DFT results

compound & symmetry & functional & remark & magnetic moment [μB/formula unit] \\
\hline
BaPd2Zn9 & I41/amd & DFT (r2SCAN) & - & 0.00 \\
Ti2Ta4Ni2Si & I4/mcm & DFT (r2SCAN) & - & 0.00 \\
FeNi & P-6m2 & DFT-PBE & - & 3.22 \\
Ba$_{3}$Rh$_{2}$O$_{9}$ & R-3c & DFT (r2SCAN) & - & 0.00 \\
S2 Se2 V1 W1 & P3m1 & rev-vdW-DF2 & another spin order may be lower & 0.78 \\
Ta$_{5}$H$_{4}$S$_{2}$ & I4/mmm & DFT (r2SCAN) & - & 0.00 \\
rock salt ScP & - & DFT (r2SCAN) & - & 0.00 \\
GdPt$_{4}$In & F-43m & WC & - & 6.96 \\
Zr$_{2}$Ge & I4/mcm & DFT (r2SCAN) & - & 0.00 \\
MgSc$_{6}$S$_{8}$ & Fm-3m & DFT-PBEsol & - & 0.00 \\
Na2CaHg & Pmmn & r²SCAN+rVV10 & - & 0.00 \\
GeOS & Pmc2$_{1}$ & r²SCAN+D4 & - & 0.00 \\